| compound | space group | method | remark | energy relative to the Pmmm order [meV/atom] |
|---|---|---|---|---|
| VPdPt | Pmmn, orthorhombic | LDA | doubtful: it includes the strain energy of another functional's geometry | 1.621 |